{"formula": "ThFe4As12 (Im-3, filled skutterudite, fit below 10 K with Debye and Einstein terms)", "source": "measured", "Sommerfeld coefficient [mJ/(mol K²)]": 45}
{"formula": "CeIrSi3 (I4mm, BaNiSn3 type)", "source": "measured", "Sommerfeld coefficient [mJ/(mol K²)]": 105}
{"formula": "Zn", "source": "measured", "Sommerfeld coefficient [mJ/(mol K²)]": 0.65}
{"formula": "ThN", "source": "measured", "Sommerfeld coefficient [mJ/(mol K²)]": 3.1}
{"formula": "UNiAl (P-62m, ZrNiAl type, low-temperature C/T, lowest T or extrapolated to 0 K)", "source": "measured", "Sommerfeld coefficient [mJ/(mol K²)]": 164}